DFT results

compound & symmetry & method & result \\
\hline
tetragonal SnTi$_2$Li$_4$SiO$_{10}$ & P$\bar{4}$m2, #115 & SevenNet-l3i5 (machine-learned potential) & volume of the unit cell 205.9 Å³; number of formula units Z 1 \\
monoclinic KIBr & C2/m, #12 & mBEEF & conventional cell volume (Z = 4) 542.3 Å³ \\